Calculated properties

Mn2FeNi5 in Pmmm | PET-OMat-S (machine-learned potential) | volume of the conventional unit cell (8 atoms): 91.07 Å³ | volume per atom: 11.38 Å³